Q: What does DFT-r2SCAN give for Fe3CoAs8 in P2/m?
A: The maximum local magnetic moment is 0.89 Bohr magnetons, the μ_0M is 0.04 T, the magnitude of the spin polarisation P at the Fermi energy is 7 % and the energy gain of the FM state over the most stable alternative spin configuration is -26 meV per magnetic atom.

Q: What does r2SCAN+rVV10 give for amorphous Sn0.4Zn0.29Al0.18Ga0.13O1.56 (remark: a learned potential made the glass)?
A: The average Born effective charge of Al is 2.92 e, the average Born effective charge of Ga is 2.98 e, the average Born effective charge of O is -2.01 e, the average Born effective charge of Sn is 3.98 e and the average Born effective charge of Zn is 2.17 e.

Q: What does DFT-r2SCAN give for Zr3CdO in Pm-3m?
A: The mean atomic volume is 18.0 Å3/atom.

Task: estimate the r2SCAN+U+rVV10 result for AgNiBr4 in P2/m.
Answer: mean atomic volume 25.2 Å3/atom

Task: estimate the DFT-PBEsol result for YBi3O4Se2 in Amm2 ((001) in-plane biaxial strain of -1%).
Answer: static dielectric constant ε_0 59.3

Q: What does DFT-r2SCAN give for Mg2NbIr5B2 in P4/mbm?
A: The V_zz(Mg) is -0.19 ×10²¹ V/m², the asymmetry parameter of the electric field gradient at Mg is 0.81, the magnitude of e²qQ/h at the Mg site is 0.924 MHz, the position of the highest-frequency peak in the magnesium NQR spectrum is 0.252 MHz, the V_zz(Nb) is -4.65 ×10²¹ V/m² and the asymmetry parameter of the electric field gradient at Nb is 0.00.

Task: estimate the r2SCAN+SOC result for holes in LiAlSiO4·H2O in Pna21 (remark: The holes are so heavy that they may hop rather than move in bands, which the calculation assumes).
Answer: maximum power factor per unit relaxation time (PF/τ) at 300 K 9.7 ×10¹⁰ W/(m K² s), maximum power factor per unit relaxation time (PF/τ) at 600 K 12 ×10¹⁰ W/(m K² s) and maximum power factor per unit relaxation time (PF/τ) at 900 K 12 ×10¹⁰ W/(m K² s)

Q: What does DFT-r2SCAN give for RbLi6SbO6 in R-3m?
A: The calculated energy band gap is 4.15 eV.

Q: What does r2SCAN+SOC give for holes in the valence band of Ga2SbS4 in P4/nnc?
A: The maximum power factor per unit relaxation time (PF/τ) at 300 K is 9.8 ×10¹⁰ W/(m K² s), the maximum power factor per unit relaxation time (PF/τ) at 600 K is 14 ×10¹⁰ W/(m K² s) and the maximum power factor per unit relaxation time (PF/τ) at 900 K is 16 ×10¹⁰ W/(m K² s).

Task: estimate the r2SCAN+rVV10 result for C12H18BBrN3P in P-1.
Answer: bulk modulus K 9 GPa

Q: What does DFT-r2SCAN give for TiTa4Mn5 in P4/mmm?
A: The Ti atomic magnetic moment μ(Ti) is -0.15 Bohr magnetons.

Task: estimate the rev-vdW-DF2 result for CaS2C2O6F6 in R-3 (-2.4% biaxial strain in the (0001) plane).
Answer: calculated lowest direct band-gap energy E_dir 6.881 eV

Task: estimate the DFT-r2SCAN result for Mn2CoInN in P4/mmm.
Answer: electron occupation of the 3d subshell per manganese atom 5.6, Mn 3d-band center vs. E_F (occupied states) -2.89 eV, electron occupation of the 3d subshell per cobalt atom 7.8, Co 3d-band center vs. E_F (occupied states) -1.90 eV, electron occupation of the 5s subshell per indium atom 1.3 and In 5s-band center vs. E_F (occupied states) -6.75 eV

Q: What does HSE06+SOC give for Zr2TiPd4As4 in Pm?
A: The σ_3/τ (undoped, 300 K) is 20 ×10¹⁸ per Ω m s, the σ_3/τ (undoped, 600 K) is 19 ×10¹⁸ per Ω m s and the σ_3/τ (undoped, 900 K) is 20 ×10¹⁸ per Ω m s.

Task: estimate the DFT-PBEsol result for SmPtGe in Cmcm.
Answer: crystal density 11.12 g/cm^3, mean NN distance 2.713 angstrom, a-axis lattice constant 4.325 angstrom, cell parameter along the b axis 7.479 angstrom, length of lattice vector c 7.722 angstrom and mean Pt-site bond distance (CN = 3) 2.495 angstrom

Task: estimate the DFT-r2SCAN result for mullite-type Al5O6(BO3).
Answer: refractive index n_a (E ∥ a) 1.617, n_b 1.594 and index of refraction for c-polarized light 1.605